RbNbSBr4 (P4/n, No. 85); r2SCAN; calculated E_gap 2.10 eV
NaLiTl2Cl8 (I-4); r2SCAN+rVV10 shifted to the HSE06 gap; absorption threshold for vertical transitions at α = 1 μm⁻¹ 3.30 eV; calculated excess of the optical onset over the energy gap 0.02 eV; absorption threshold for vertical transitions at α = 10 μm⁻¹ 3.75 eV; α_direct at λ = 589 nm 0.00 per μm; ideal PCE at 0.5 μm absorber thickness (direct transitions only) 2.2 %